Calculated properties

1. CoMn$_{3}$Si$_{4}$ [#146], j: 1.1, double counting: fixed, bands: r2scan, kelvin: 600: r2SCAN+DMFT at 600 K with J = 1.1 eV and a fixed double counting, paramagnetic, with an assumed rate for phonons paramagnetic-state electrical resistivity at 600 K from dynamical mean-field theory 248 uOhm cm
2. F$_{6}$InPd [#2], for T = 300 K: DFT (r2SCAN) lattice contribution to the thermal conductivity 5.4 W/m-K, lattice thermal conductivity κ$_{pure}$ of isotopically pure material 5.4 W/m-K, lattice contribution to the thermal conductivity with 100 nm grains 4.3 W/m-K, lattice thermal diffusivity 2.1 mm²/s, C$_{V}$/V 2.59 MJ/(m³ K), heat-capacity-weighted anharmonic linewidth (% of frequency) 3.7
3. Cs4AgBr2Cl [P2/m]: r2SCAN+rVV10 hull distance 101 meV/atom, E$_{coh}$ 2.83 eV per atom, density ρ 3.72 g/cm3
4. Co$_{3}$F$_{8}$Li$_{2}$ [#12]: r2SCAN+U average volume per atom 11.5 Å³/atom
5. Cs$_{3}$F$_{7}$Mn [#127]: hybrid DFT (HSE06) calculated E$_{g}$ 4.03 eV
6. NbO$_{4}$Ru [#109]: DFT (r2SCAN) mean on-site interatomic force constant (IFC) for Ru 452 N/m, mean on-site interatomic force constant (IFC) for Nb 343 N/m, mean on-site interatomic force constant (IFC) for O 227 N/m
7. AgO$_{13}$Sb$_{5}$ [#63]: DFT (r2SCAN) frequency of the highest phonon mode 927 cm-1, maximum ω$_{LO}$(Γ) 927 cm-1, average phonon frequency 385 cm-1, T$_{D}$ derived from the average phonon frequency 738 K, largest phonon band gap 52 cm-1, phonon zero-point energy E$_{ZP}$ 71.6 meV/atom
8. As$_{2}$Ca$_{3}$Ga$_{2}$S$_{2}$ [#194]: DFT (r2SCAN) calculated E$_{g}$ 1.05 eV
9. Ca$_{2}$Pt$_{3}$Si [#166]: hybrid DFT (HSE06) second-order elastic constant C$_{33}$ 242.5 GPa, second-order elastic constant C$_{44}$ 29.55 GPa, polycrystalline Poisson's ratio ν (Hill average) 0.321, longitudinal sound speed in the polycrystalline material 4.355 km s⁻¹, speed of sound (shear waves, polycrystal) 2.235 km s⁻¹, Debye temperature from elastic wave velocities 284.5 K
10. RhRuTiZn [#216]: DFT (r2SCAN) ω$_{p}$ 4.87 eV, root-mean-square Fermi velocity 4.24 ×10⁵ m/s, electrical resistivity times electron MFP 9.63 ×10⁻¹⁶ Ω m²
11. Cu2As [P4/nmm]: MACE-MPA-0 (machine-learned potential) lowest zone-center optical phonon frequency (negative if imaginary) 63.13 cm-1
12. Br$_{7}$P (110) [#62], top layer Br, then a half-occupied layer of Br, Br, P, a half-occupied layer of Br, 2 Br and Br: r2SCAN+rVV10 calculated surface bandgap E$_{g}$ 1.72 eV
13. ScZr4As5 [Immm]: DFT (r2SCAN) spectral position of the reflectivity minimum 640 nm, reflectance R(λ$_{dip}$) 35 %
14. Zn2In [P63/mmc]: DFT (r2SCAN) density ρ 7.37 g/cm3
15. InTe [P63/mmc], temperature: 600, bands: hse06, carriers: holes, doping: 19: perturbation theory (r2SCAN) clamped-ion permittivity ε$_{∞}$ used for AMSET transport calculations 8.3
16. La$_{4}$NPTe$_{2}$ [#10]: r2SCAN+rVV10 unscreened free-electron (Drude) plasma energy 2.51 eV, minimum unscreened plasma energy over polarizations 1.60 eV, first (lowest) plasmon energy 14.11 eV, solar absorptance α$_{s}$ (opaque) 67 %, VLT (10 nm film) 61 %, hyperbolic bandwidth 0.03 eV
17. ErSb/Si (111) Schottky junction: DFT (r2SCAN) interfacial energy 0.79 J/m²
18. Cu$_{3}$Mn$_{3}$Te$_{8}$ [#166]: DFT (r2SCAN) V$_{zz}$ at the Mn nucleus 0.46 ×10²¹ V/m², (V$_{xx}$ − V$_{yy}$)/V$_{zz}$ at the Mn site 0.51, absolute value of the nuclear quadrupole coupling constant of manganese 3.65 MHz, max. NQR freq. (Mn) 1.05 MHz
19. BCuSSe [#9], excess electron self-trapped as a small polaron: DFT (r2SCAN) (remark: no self-trapped carrier was found) energy gain of the trapped state over the delocalized state 0.00 eV
20. Cl$_{2}$FPm [#160]: r2SCAN+rVV10 hole effective mass m$_{h}$* in the (001) plane 3.1 m₀, c-axis hole effective mass 0.61 m₀
21. Ag$_{8}$BiZn$_{4}$ [#139]: DFT (r2SCAN) interband ε$_{2}$ at 3 eV 11, interband ε$_{2}$ at 5 eV 3.3
22. Ni$_{5}$Rh$_{6}$Ru [#65]: DFT (r2SCAN) average Bader volume of Ni 10.4 Å^3, average Bader volume of Ru 13.4 Å^3, average Bader volume of Rh 14.3 Å^3
23. AlGaMn [#129]: DFT (r2SCAN) modulus of elasticity in shear 53 GPa, elastic modulus 137 GPa
24. Ti4IrZn [P4/mmm]: DFT (r2SCAN) optical reflectivity R at 450 nm 54 %, optical reflectivity R at 550 nm 59 %, optical reflectivity R at 633 nm 60 %, optical reflectivity R at 650 nm 60 %